Computed values

| crystal | symmetry | case | method | remark | result | expt. |
|---|---|---|---|---|---|---|
| Cl6 K1 Np1 Pu1 | P3̄1c, #163 | - | r²SCAN+rVV10 | - | nearest neighbours (Np–Cl) 2.77 Å; nearest neighbours (Pu–Cl) 2.82 Å; nearest neighbours (K–Cl) 3.10 Å | - |
| Br6 Rb3 Sb1 | Fm3̄m, #225 | external pressure of 1.5 GPa | r2SCAN meta-GGA | - | lattice constant a 11.65 Å; density 3.604 g/cm³; mean distance to the nearest neighbour 3.056 Å; shortest distance from Br to its first shell of neighbours 2.748 Å; longest distance from Br to its first shell of neighbours 2.748 Å; change in volume -8.030 % | - |
| Dy1 Rb3 Te6 Tm2 | C2/m, #12 | - | HSE06 hybrid DFT | 4f levels left out | theoretical least direct gap 2.68 eV | - |
| Hf1 Mg2 Sc2 | I4/mmm, #139 | - | the Boltzmann equation for a metal (on r²SCAN's electron-phonon coupling, with PBEsol's spin-orbit correction) | - | mean free path of electrons at 300 K in r2SCAN, with any correction for spin-orbit coupling 7.1 nm; phonon-limited resistivity at 300 K 38.36 μΩ cm; resistivity at 300 K of a square wire 8 nm wide in r2SCAN, with any correction for spin-orbit coupling 43.7 μΩ cm; Drude lifetime of the electrons at 300 K in r2SCAN, with any correction for spin-orbit coupling 13.8 fs; ratio of the highest to the lowest resistivity by direction in r2SCAN, with any correction for spin-orbit coupling 3.71; phonon-limited resistivity at 300 K along the best direction in r2SCAN, with any correction for spin-orbit coupling 29.02 μΩ cm | - |
| Ca1 Li1 N3 Np1 | P2₁/m, #11 | - | r2SCAN meta-GGA | - | net moment 0.00 μB/atom | - |
| As6 Hf4 Ru7 | Im3̄m, #229 | - | r2SCAN meta-GGA | - | nearest neighbours (Ru–As) 2.53 Å; nearest neighbours (Hf–Ru) 2.86 Å | - |
| Ba1 Cu1 P1 S4 | I4̄, #82 | - | r²SCAN and r²SCAN+rVV10 | signs depend on the cell's orientation | electrons' part of the Pockels coefficient (r51) 5.49 pm/V; electrons' part of the Pockels coefficient (r41) 2.84 pm/V; electrons' part of the Pockels coefficient (r13) 4.63 pm/V; electrons' part of the Pockels coefficient (r63) 2.40 pm/V | - |
| Cd1 N8 Na4 U3 | R3̄m, #166 | N vacancy, 18h site at (0.15, 0.85, 0.1) | DD-RSH-CAM | - | transition level above valence band (+3/+2) 0.73 eV; transition level below conduction band (+3/+2) 2.05 eV | - |
| Zr2Ti5Ni2Zn | P4/mbm | - | r2SCAN meta-GGA | - | volume 16.8 Å³/atom | - |
| Y2TiPd3Ga4 | P-4m2 | - | r2SCAN meta-GGA | - | electrons per atom (filled shells, Ga 4s) 1.2; band centre from the Fermi level (filled shells, Ga 4s) -6.63 eV; electrons per atom (filled shells, Ga 4p) 2.3; band centre from the Fermi level (filled shells, Ga 4p) -2.65 eV | - |
| HfS₂ (hafnium disulphide) | P2₁/m, #11 | - | HSE06 hybrid DFT | - | electronic permittivity 8.00; refractive index 2.83; birefringence 0.239; reflectance below the gap 0.228; electronic polarisability 10.1 Å³ per formula unit | HfS2 (CdI2 type, P-3m1): electronic permittivity = 5.3 (in the basal plane, 298 K, infrared reflectance); HfS2 (P-3m1): refractive index = 2.49 |
| Ca2Mg(CO3)3 | P31c | at 300 K | r2SCAN meta-GGA | - | cubic forces at classical thermal displacements percent of harmonic 13 | - |
| Fe2 Hf1 Nb1 | P4/mmm, #123 | - | r2SCAN meta-GGA | - | theoretical band gap 0.00 eV | - |
| 4H-silicon carbide | - | Mg incorporated on the Si sublattice neighboring Mg incorporated on the Si sublattice | HSE06 hybrid DFT | Mg_Si–Mg_Si(-4) may not be converged; Mg_Si–Mg_Si can rearrange into a lower defect | transition level above valence band (-3/-4) 2.63 eV; transition level below conduction band (-3/-4) 0.51 eV | - |
| half-Heusler DyPtSb | - | Sb vacancy | r²SCAN with HSE06 band edges | further charges may be stable | zero phonon line (electron capture at charge +1) 0.62 eV; relaxation energy (electron capture at charge +1) 0.05 eV; emission peak if radiative (electron capture at charge +1) 0.57 eV; emission width at 300 K (electron capture at charge +1) 0.12 eV | - |
| Au1 Ti1 Zn1 | P6̄2m, #189 | - | r2SCAN meta-GGA | - | colour CIELAB (L*) 81; colour CIELAB (a*) -1; colour CIELAB (b*) 5; colour CIELAB (C*) 5 | - |
| (NH4)2Ge7O15 | C2/c | - | r2SCAN meta-GGA | - | volume 11.0 Å³/atom | - |
| G-phase MnAl₁₂ | - | - | r²SCAN+DMFT at 600 K with a fixed double counting | - | magnetic ions' share of the states at the poorer edge of the gap by DMFT, taken as 0 if there is no gap or a wide band sets it 0.00 % | - |
| ScInW2O8 | P-3m1 | - | DFT (PBEsol) | - | lowest optical phonon at the zone centre (negative if imaginary) 14.63 cm⁻¹; mean electronic relative permittivity 3.657; long-wavelength refractive index (mean over directions) 1.912; birefringence (extraordinary less ordinary index) -0.087 | - |
| K1 Na1 Se1 | Pnma, #62 | electrons as charge carriers | HSE06 + SOC | - | Seebeck coefficient at 300 K (doping 1e+18 per cm³) -318 μV/K; Seebeck coefficient at 300 K (doping 1e+19 per cm³) -139 μV/K; Seebeck coefficient at 300 K (doping 1e+20 per cm³) -37 μV/K | - |
| Bi2 In4 Mg1 | Cmmm, #65 | - | r²SCAN+rVV10 | - | states at the Fermi level 0.47 per eV per atom | - |
| IrGa3 | P42/mnm | (111) surface, ending in half a plane of Ga over Ga, from the bulk band edges | r2SCAN meta-GGA | - | surface electron affinity 4.41 eV | - |
| rock-salt ScBi | Fm-3m | - | DFT (PBEsol) | - | bulk modulus 65 GPa | - |
| Ba3Sr3AgZn2 | P31m | Ga substituting for Zn, 1 in 6 | r2SCAN meta-GGA | - | substitution energy -0.65 eV | - |